Computed values

crystal, symmetry, theory, result
triclinic Au2SCl2, "P-1, #2", HSE, "theoretical smallest direct band-gap energy Eg,dir 1.21 eV; theoretical band gap with SOC 0.52 eV; theoretical smallest direct gap including spin–orbit coupling (SOC) 1.22 eV"
orthorhombic Cs2VTe3, "Cmcm, #63", HSE, "theoretical smallest direct band-gap energy Eg,dir 0.72 eV; theoretical band gap with SOC 0.71 eV"
orthorhombic Zn2MnBr6, "Ibam, #72", HSE, "theoretical smallest direct band-gap energy Eg,dir 4.59 eV"
orthorhombic BaGeSiO5, "P212121, #19", HSE, "theoretical smallest direct band-gap energy Eg,dir 5.64 eV; ρ_calc 4.11 g/cm³; formation energy ΔEcp relative to the most competing phases 22 meV per atom"